Calculations on CuRh3O6 (copper rhodium oxide) (Cmmm) with r²SCAN+U yield a magnetization M of 0.00 Bohr magnetons per atom.
With r²SCAN+D4, we obtain for Li2TeI6 (R-3) a magnetization M of 0.00 Bohr magnetons per atom.
Calculations on Ag2CoGeSe4 (Pmn2_1) (90° spin-spiral state) with LDA (remark: doubtful: this method may have relaxed the cell to another structure than the given one) yield a magnetization M of 0.00 Bohr magnetons per atom.
Calculations on AgScSe2 (silver scandium selenide) (P-3m1) with r2SCAN yield a magnetization M of 0.00 Bohr magnetons per atom.
With r²SCAN+U, we obtain for TiVF6 (Fm-3m) a magnetization M of 0.38 Bohr magnetons per atom.
Calculations on MgV2O4 (magnesium vanadium oxide) (C2/c) with r²SCAN+U yield a magnetization M of 0.00 Bohr magnetons per atom.
With r2SCAN, we obtain for NbNiPt6 intermetallic (Fmmm) a magnetization M of 0.00 Bohr magnetons per atom.
With r²SCAN+rVV10, we obtain for Tl2Np2TiS6 (thallium neptunium titanium sulfide) (C2/m) a magnetization M of 0.73 Bohr magnetons per atom.
Calculations on Pb3SiO8 (P3_221) with r2SCAN yield a magnetization M of 0.00 Bohr magnetons per atom.
With r2SCAN, we obtain for AgCu2AsS4 (I-42m) a magnetization M of 0.00 Bohr magnetons per atom.
Calculations on U2Pt2Sn intermetallic (P4/mbm) with HSE06 yield a magnetization M of 0.88 Bohr magnetons per atom.
With r2SCAN, we obtain for Ag3AsO4 (P-43n) a magnetization M of 0.00 Bohr magnetons per atom.
With r2SCAN, we obtain for Y6IrSi2 (P-62m) a magnetization M of 0.17 Bohr magnetons per atom.
Calculations on U2PtCu3Si4 (uranium platinum copper silicide) (P-4m2) with r2SCAN yield a magnetization M of 0.00 Bohr magnetons per atom.
With r2SCAN, we obtain for Ru2Ir4CoCu (C222) a magnetization M of 0.34 Bohr magnetons per atom.
With rev-vdW-DF2, we obtain for Ti2Sn intermetallic (P6_3/mmc) a magnetization M of 0.00 Bohr magnetons per atom.
Calculations on NaBa2La2AsS4 (C2/m) with r2SCAN yield a magnetization M of 0.00 Bohr magnetons per atom.
With r²SCAN+rVV10, we obtain for Tl2CaPaS4 (P2/m) a magnetization M of 0.00 Bohr magnetons per atom.
Calculations on AgPtSe2 (P-1) with r²SCAN+rVV10 yield a magnetization M of 0.00 Bohr magnetons per atom.
Calculations on Sr4CoN3 (strontium cobalt nitride) (P-6m2) with r2SCAN (remark: the magnetic order is undecided) yield a magnetization M of 0.01 Bohr magnetons per atom.
Calculations on BaV8O20 (barium vanadium oxide) (P2) with r²SCAN+U yield a magnetization M of 0.00 Bohr magnetons per atom.
Calculations on Ca3Mn2O7 (Cmc21) with r²SCAN+U yield a magnetization M of 0.00 Bohr magnetons per atom.
Calculations on AgAl5Se8 (silver aluminum selenide) (P-42m) with r2SCAN yield a magnetization M of 0.00 Bohr magnetons per atom.
Calculations on Sc2ZrTe3 (scandium zirconium telluride) (R-3m) with r²SCAN+rVV10 yield a magnetization M of 0.00 Bohr magnetons per atom.
Calculations on Mn3NpO6F2 (C2/m) with r²SCAN+U yield a magnetization M of 1.17 Bohr magnetons per atom.
Calculations on AgCu2TaS4 (P-42m) with r2SCAN yield a magnetization M of 0.00 Bohr magnetons per atom.
Calculations on Pb2Y2O7 (Fd-3m) with r²SCAN+rVV10 yield a magnetization M of 0.00 Bohr magnetons per atom.
Calculations on InAsTe3 (P2_1/m) with r²SCANh yield a magnetization M of 0.00 Bohr magnetons per atom.
With r²SCAN+rVV10, we obtain for rubidium disulfide (P-62m) a magnetization M of 0.00 Bohr magnetons per atom.
Calculations on BiMg3Al5Te9 (bismuth magnesium aluminum telluride) (Pm) with r²SCAN+rVV10 yield a magnetization M of 0.00 Bohr magnetons per atom.
Calculations on Tl3Ce3GeS8 (R-3m) with r²SCAN+rVV10 yield a magnetization M of 0.07 Bohr magnetons per atom.
With HSE06, we obtain for lutetium nickelate (Pnma) (applied [010]–[100] shear of +6.75%) a magnetization M of 0.20 Bohr magnetons per atom.